[r²SCAN+rVV10] monoclinic Cs3LaNp2Te6 (space group #12): cell volume per atom = 42 A^3/atom
[DFT (PBEsol)] trigonal CaMg2Hf9O3 (space group #164): cell volume per atom = 18 A^3/atom
[HISS] Al4P2AsSb (space group Pmm2): cell volume per atom = 23 A^3/atom
[DFT (r2SCAN)] Ca2MgBe6Al3P9 (space group P63): cell volume per atom = 17 A^3/atom
[DFT (r2SCAN)] Ba2SbSnAs (space group P21/m): cell volume per atom = 39 A^3/atom
[r²SCAN+rVV10] monoclinic Ni2VTe3 (space group #11): cell volume per atom = 22 A^3/atom
[SevenNet-l3i5 (machine-learned potential)] cubic Co3Ga (space group #221), biaxially strained by -2% in the (001) plane: cell volume per atom = 11 A^3/atom
[r²SCAN+U+rVV10] triclinic PbCu2MnCl8 (space group #2): cell volume per atom = 24 A^3/atom